Simulation summary

K3Pt4Cd4 [I-43m] was studied in r2SCAN, where its K_0 equals 47 GPa.

Within r2SCAN, Sr3Al2O5Cl2 [P2_12_12_1] is found to have a K_0 of 86 GPa.

Within r2SCAN+rVV10, Sr2HgTl [Fm-3m] is found to have a K_0 of 34 GPa.

Within PBEsol, SrAsP2 [P-1] (same cell size and shape as BaAsP2) is found to have a K_0 of 31 GPa.

AlCu5 [P2/m] was studied in PBEsol, where its K_0 equals 155 GPa.

Within PET-OMat-S (machine-learned potential), Hf2Ti2CN3 [P4mm] is found to have a K_0 of 248 GPa.

Ba7Ir12B12 [R-3m] was studied in r2SCAN, where its K_0 equals 116 GPa.

Within r2SCAN+rVV10, La8AsSe4S3 [R-3m] is found to have a K_0 of 78 GPa.